formula & space group & functional & remark & result \\
\hline
CsNaPo & P4/nmm & PET-MAD-S 1.6 (machine-learned potential) & - & unit cell volume (6 atoms) 255.2 Å³ \\
GeSbSe & C2/m & r2SCAN+rVV10 & - & conventional cell volume (12 atoms) 339.8 Å³; volume per atom 28.32 Å³ \\
GaAlO3 & R-3 & PBE & - & volume of the conventional unit cell (hexagonal axes) 282.5 Å³; number of formula units Z 6 \\
α′-FeCo & - & PBE & - & unit cell volume 22.94 Å³; number of formula units Z 1 \\
Mg3W4O16 & P1 & r2SCAN+U & - & cell volume V (46 atoms) 538.2 Å³; volume per atom 11.70 Å³ \\
Sc₂Mg₃Hf₂ & Cmmm & r²SCAN & - & cell volume 327.3 Å³; number of atoms in the cell 14 \\
Cd₃Hg₂ZnS₆ & P3m1 & LDA & - & unit-cell volume 280.7 Å³; number of atoms in the cell 12; volume per atom 23.39 Å³ \\
Hf₃VGeBi & P4/nmm & r2SCAN+rVV10 & - & conventional cell volume (12 atoms) 249.5 Å³ \\
FeCoPd₄ & P2₁/m & r²SCAN & - & volume of the unit cell 168.4 Å³; number of formula units Z 2; volume per atom 14.03 Å³ \\
CaRh₂Sn₂ & Fmmm & PET-MAD-S 1.6 (machine-learned potential) & - & volume of the conventional unit cell 435.8 Å³; number of formula units Z 4; volume per atom 21.79 Å³ \\
tantalum hemicarbide & P-31m & LDA & - & cell volume V (9 atoms) 120.8 Å³ \\
K₃AuSe₂ & R-3c & LDA & - & volume of the conventional unit cell (hexagonal axes) 1149 Å³; number of formula units Z 6; volume per atom 31.93 Å³ \\
Ba₃SbI₃ & Pmma & r2SCAN+rVV10 & - & cell volume V 682.2 Å³; number of atoms in the cell 14 \\
FePt₂Cd & P4/mmm & PBEsol & - & unit cell volume 60.10 Å³; number of formula units Z 1 \\
ZrNi₃GeSi₃ & Pm & MACE-MPA-0 (machine-learned potential) & - & unit cell volume (Z = 1) 114.2 Å³ \\
Hf₃Co₂Ni₃ & P-62m & SevenNet-0 (machine-learned potential) & doubtful: it relaxed to a cell whose proportions differ from the given one's by over 8% & unit cell volume 118.5 Å³; number of formula units Z 1 \\
HfNi₂Si₂ & I4/mmm & MACE-MPA-0 (machine-learned potential) & - & volume of the conventional unit cell (Z = 2) 136.4 Å³ \\
SrAg3 & R-3m & r²SCAN & - & unit-cell volume (hexagonal axes) 301.0 Å³; number of atoms in the cell 12; volume per atom 25.08 Å³ \\
SrMgAuAg & R3m & LAK & - & conventional cell volume (hexagonal axes, Z = 3) 318.8 Å³ \\
LaNi₂P₂ & I4/mmm & PBEsol & - & conventional cell volume 149.2 Å³; number of atoms in the cell 10; volume per atom 14.92 Å³ \\
LuTiNO₂ & I2₁2₁2₁ & MACE-MPA-0+D3(BJ) (machine-learned potential) & - & cell volume (Z = 4) 226.6 Å³; volume per atom 11.33 Å³ \\
NiAg & Pmma & HISS & doubtful: the cell isn't fully relaxed & unit-cell volume (Z = 2) 61.12 Å³ \\
Cd₃Zn₂Te₅ & I-4m2 & r2SCAN+rVV10 & - & cell volume 638.3 Å³; number of formula units Z 2; volume per atom 31.91 Å³ \\
ordered Hf₀.₆Ti₀.₄N & Immm & PBEsol & - & cell volume (20 atoms) 211.9 Å³ \\